Simulation summary

GGA-PBEsol gives BeRuTi₂ (P4/mmm) a cell volume (4 atoms) of 53.90 Å³.

MACE-MPA-0 (machine-learned potential) gives OsSi₂ (Fm-3m) a cell volume (Z = 4) of 182.0 Å³.

PBE+U gives TiZrO₄ (I-4m2) a cell volume of 159.4 Å³ and a number of formula units Z of 2.

optB88-vdW predicts that Cu₃GeTe (Pmmm) has a cell volume (Z = 1) of 98.39 Å³ and a volume per atom of 19.68 Å³.

r²SCAN gives LiCuSi (Immm) a cell volume of 154.6 Å³, a number of atoms in the cell of 12 and a volume per atom of 12.88 Å³.

revPBE+D3 predicts that CrS (C2/c) (remark: D3 may have made this false) has a cell volume of 126.2 Å³ and a number of atoms in the cell of 8.

r2SCAN+rVV10 predicts that SrRh₂Bi₂ (I4/mmm) has a cell volume (Z = 2) of 246.8 Å³.

r2SCAN+rVV10 predicts that Ir3TeIBr6 (R3m) has a cell volume (hexagonal axes) of 902.6 Å³ and a number of atoms in the cell of 33.

r²SCAN gives MnRhP (P-62m) a cell volume (Z = 3) of 120.9 Å³.

r²SCAN gives Pd₃CuAg₂O₆ (P2/m) a cell volume (Z = 1) of 155.2 Å³ and a volume per atom of 12.93 Å³.

r²SCAN predicts that Cr₂Zr₂TiO₁₂ (Pbcn) has a cell volume of 1162 Å³ and a number of formula units Z of 4.

r2SCAN+rVV10 gives TlPdPaSe₃ (Cmcm) a cell volume of 606.0 Å³ and a number of atoms in the cell of 24.